Calculations on Na5Ce3O8 (R-3m) with r²SCAN+U yield an energy above hull of 32 meV/atom, a states at Fermi level of 0.58 per eV per atom, an unenhanced Sommerfeld coefficient of 21.9 mJ/(mol K²) and a density of 4.73 g/cm³.
With r2SCAN, we obtain for chalcopyrite ZnSiN2 a vibrational entropy (50 K) of 2.0 J/(mol K), a vibrational entropy (100 K) of 10.4 J/(mol K), a vibrational entropy (200 K) of 32.0 J/(mol K), a vibrational entropy (298 K) of 53.6 J/(mol K), a vibrational entropy (600 K) of 106.4 J/(mol K) and a vibrational entropy (1000 K) of 153.2 J/(mol K).
With a learned potential, quasi-harmonic to first order, at constant pressure, without any electrons' part, on a structure that the potential relaxed and DFT didn't, we obtain for Ti3Co2Zn (Fd-3m, No. 227) a heat capacity at constant pressure at 300 K by a learned potential of 140.4 J/(mol K).
Calculations on La2Pd17 (R-3m, No. 166) with r2SCAN yield an energy above hull of 10 meV/atom, a cohesive energy of 4.45 eV/atom, a states at Fermi level of 1.16 per eV per atom, an unenhanced Sommerfeld coefficient of 52.2 mJ/(mol K²) and a density of 10.66 g/cm³.
Calculations on amorphous Zr83Hf10Al7 oxide with r²SCAN+rVV10 (remark: a learned potential made the glass) yield a vibrational entropy at 300 K of 2.24 k_B per atom and a zero-point energy of 69.5 meV/atom.
With PBEsol+DMFT, we obtain for RuIrNi4Al2C (P4/mmm, No. 123) (+3.6% uniaxial strain along [110]) an electronic heat capacity coefficient γ of 12.555 mJ/(mol K²).
Calculations on Pd2SnRuTe6 (P2/m, No. 10) with PET-MAD, harmonic, on a structure that the potential relaxed and DFT didn't yield a ratio of the lowest phonon gap's upper edge to its lower (1 if there is no gap) by a learned potential of 1, a zero-point energy by a learned potential of 22.9 meV per atom and a vibrational entropy at 298 K by a learned potential of 404 J/(mol K).
Calculations on ZnGeO2 (Pca21, No. 29) with PET-MAD, harmonic, at constant volume, on a structure that the potential relaxed and DFT didn't yield a harmonic heat capacity at 298 K by a learned potential of 79.2 J/(mol K).
Calculations on LaNiGa (P-6m2, No. 187) with PBEsol+DMFT yield an electronic heat capacity coefficient γ of 6.060 mJ/(mol K²).
With PBEsol+DMFT, we obtain for Sc2Ti2GaGe (P4/nmm, No. 129) (2 + 2 superlattice) an electronic heat capacity coefficient γ of 17.022 mJ/(mol K²).
Calculations on GdVO3 (Pm-3m, No. 221) (on the lattice of PrVO3) with PBEsol+DMFT yield an electronic heat capacity coefficient γ of 23.710 mJ/(mol K²).
Calculations on Ca3TeS2 (P-3m1, No. 164) with r²SCAN+rVV10 yield an isochoric heat capacity (50 K) of 35.4 J/(mol K), an isochoric heat capacity (100 K) of 90.6 J/(mol K), an isochoric heat capacity (200 K) of 130.2 J/(mol K), an isochoric heat capacity (298 K) of 140.4 J/(mol K), an isochoric heat capacity (600 K) of 147.0 J/(mol K) and an isochoric heat capacity (1000 K) of 148.8 J/(mol K).
With r2SCAN, we obtain for ZrNi2Al5 (I4/mmm) an isochoric heat capacity (50 K) of 22.4 J/(mol K), an isochoric heat capacity (100 K) of 84.8 J/(mol K), an isochoric heat capacity (200 K) of 153.6 J/(mol K), an isochoric heat capacity (298 K) of 176.0 J/(mol K), an isochoric heat capacity (600 K) of 193.6 J/(mol K) and an isochoric heat capacity (1000 K) of 197.6 J/(mol K).
Calculations on Ba2NiFe10Sn2O22 (P-3m1, No. 164) with r²SCAN+U yield a vibrational entropy (50 K) of 41 J/(mol K), a vibrational entropy (100 K) of 163 J/(mol K), a vibrational entropy (200 K) of 451 J/(mol K), a vibrational entropy (298 K) of 710 J/(mol K), a vibrational entropy (600 K) of 1269 J/(mol K) and a vibrational entropy (1000 K) of 1720 J/(mol K).
Calculations on Sc4Ni2IrCu (R-3m, No. 166) with r2SCAN yield an energy above hull of 2 meV/atom, a cohesive energy of 5.16 eV/atom, a states at Fermi level of 0.56 per eV per atom, an unenhanced Sommerfeld coefficient of 10.56 mJ/(mol K²), a density of 7.07 g/cm³ and a formation energy with spin-orbit coupling of -0.598 eV/atom.
With r2SCAN, we obtain for Pd3Bi (Pd → Au substitution at 12 of 24 Pd sites) (remark: it fails the test of stability) a volume change on forming from the elements of -11.3 %, a heat of formation of -0.126 eV/atom and an energy above competing phases of 0.053 eV/atom.